DFT results

Task: estimate the r2SCAN+U result for double perovskite CrO$_6$SbSr$_2$ in I4/m.
Answer: highest phonon frequency 798 cm-1

Task: estimate the DFT-r2SCAN result for cubic Be$_3$Cd$_4$O$_{12}$SSi$_3$ in P$\bar{4}$3n.
Answer: highest phonon frequency 1023 cm-1, mean phonon frequency 464 cm-1, Debye temperature of the mean phonon frequency 891 K, widest phonon gap 98 cm-1, zero point energy 86.3 meV/atom and isochoric specific heat at 298 K 0.484 J/(g K)

Q: What does DFT-r2SCAN give for MnInHfS3 in Cmcm?
A: The highest phonon frequency is 365 cm-1, the mean phonon frequency is 173 cm-1, the Debye temperature of the mean phonon frequency is 333 K, the widest phonon gap is 57 cm-1, the zero point energy is 32.3 meV/atom and the isochoric specific heat at 298 K is 0.312 J/(g K).

Task: estimate the DFT-r2SCAN result for rhombohedral B$_3$InO$_9$Sr$_3$ in R$\bar{3}$.
Answer: highest phonon frequency 1359 cm-1, highest longitudinal phonon frequency at gamma 1356 cm-1, mean phonon frequency 468 cm-1, Debye temperature of the mean phonon frequency 898 K, widest phonon gap 248 cm-1 and zero point energy 87.0 meV/atom

Q: What does r2SCAN+rVV10 give for monoclinic CdTe$_2$Zn in Cm?
A: The highest phonon frequency is 193 cm-1, the highest longitudinal phonon frequency at gamma is 193 cm-1, the mean phonon frequency is 113 cm-1, the Debye temperature of the mean phonon frequency is 217 K, the widest phonon gap is 0 cm-1 and the zero point energy is 21.1 meV/atom.

Task: estimate the DFT-r2SCAN result for Mn2Co3Ga in P-3m1.
Answer: highest phonon frequency 312 cm-1, mean phonon frequency 219 cm-1, Debye temperature of the mean phonon frequency 420 K, widest phonon gap 0 cm-1, zero point energy 40.7 meV/atom and isochoric specific heat at 298 K 0.381 J/(g K)

Q: What does DFT-r2SCAN give for Mn3TiS6 in R3 (remark: may be too low, without LO-TO splitting)?
A: The highest phonon frequency is 337 cm-1.

Q: What does r2SCAN+rVV10 give for cubic GeSe$_4$Y$_2$ in Fd$\bar{3}$m?
A: The highest phonon frequency is 232 cm-1, the highest longitudinal phonon frequency at gamma is 232 cm-1, the mean phonon frequency is 130 cm-1, the Debye temperature of the mean phonon frequency is 249 K, the widest phonon gap is 0 cm-1 and the zero point energy is 24.1 meV/atom.